According to HSE06 + SOC, Y3Ag3SnS8 [R-3m] has an intrinsic σ/τ at 600 K of 0.00032 ×10¹⁸ per Ω m s and an intrinsic σ/τ at 900 K of 0.017 ×10¹⁸ per Ω m s. According to r²SCAN+rVV10, TlPdPaS3 [Cmcm] has a ΔE(VB1–VB2) of 0.06 eV. At the r²SCAN + SOC level, Cu2CdSnTe3S [Cm] (remark: The undoped crystal's own electrons and holes change the coefficient by 10 μV/K or more up to 10¹⁸ per cm³ at 300 K, up to 10¹⁹ at 600 K and up to 10²⁰ at 900 K, and the second set's often at heavier doping and lower temperature too. Those values, of which some even have their sign reversed, hang on the gap, and on giving electrons and holes the same relaxation time. r2SCAN usually makes a gap too narrow. HSE06 gives these bands a gap of 0.62 eV) shows a Seebeck coefficient α without doping (third most conductive axis, T = 300 K) of -212 uV/K, a Seebeck coefficient α without doping (third most conductive axis, T = 600 K) of -143 uV/K and a Seebeck coefficient α without doping (third most conductive axis, T = 900 K) of -109 uV/K. According to r²SCAN, LiNpF5 [C2/c] has a calculated smallest direct gap of 1.97 eV and a calculated band gap including spin-orbit coupling of 1.82 eV.